| compound | symmetry | case | method | result |
|---|---|---|---|---|
| Li3CrO4 | Pc | - | r2SCAN+U | EFG tensor eigenvalue V_zz for Cr 9.76 ×10²¹ V/m²; EFG asymmetry parameter η at the Cr site 0.25; Cr quadrupolar coupling constant C_Q (absolute value) 35.4 MHz; maximum chromium nuclear quadrupole resonance (NQR) frequency 17.9 MHz |
| Mg₇(HPO₄)₄(PO₄)₂ | P1̄ | - | DFT-r2SCAN | K_0 106 GPa |
| HfZr3Ag2 | P4mm | - | DFT-r2SCAN | ρ × λ (worst axis) 19.9 ×10⁻¹⁶ Ω m² |
| cubic RuSe₂ (100) on an orthorhombic FeSe₂ (101) substrate | - | - | r2SCAN+rVV10 | work of separation (WoS) 1.58 J m-2; shortest interfacial contact distance 2.41 Å; interfacial dipole energy -0.0909 eV |
| 6H-Ba₃LuRu₂O₉ | - | - | r2SCAN and HSE06 | position of the strongest infrared absorption band 601 cm-1; integrated molar absorption coefficient of the strongest IR band 4011 km/mol; IR intensity summed over all modes 16580 km/mol; wavenumber of the highest-lying longitudinal polar phonon 726 cm-1 |
| Sr₃AlSb₃ | Cmce | substitutional C on the Sb site, 8f position, fractional coordinates 0, 0.21, 0.39, synthesis conditions most favouring the defect | r2SCAN+rVV10 with HSE06 band edges | formation energy (E_F = E_g/2) 2.71 eV |
| BeCdGe₂As₄ | I4̄ | substitutional Ga on the Ge site (site 1 of 2), site fraction 1/10 | DFT-HSE06 | theoretical largest E_g near the Fermi energy 1.048 eV; theoretical electronic gap between occupied and empty levels 0.000 eV |
| C₃H₉AlO₉ | R3̄ | - | r2SCAN+rVV10 | CBM effective mass 5.70 m₀ |
| MgNi₄Zn₈ | I4/mmm | - | DFT-r2SCAN | width of the energy range where the principal components of Re ε differ in sign 0.00 eV; absorptive part ε_2 of the interband dielectric function averaged from 800 to 2500 nm 14 |
| SnV₂(P₂O₇)₂ | P1 | - | r2SCAN+U | formation enthalpy -2.43 eV atom⁻¹ |
| CaIn₂As₂ | R3̄m | - | DFT-HSE06 | theoretical energy gap 0.47 eV |
| In₃GaB₂As₆ | P3m1 | - | DFT-PBEsol | formation enthalpy 0.12 eV atom⁻¹ |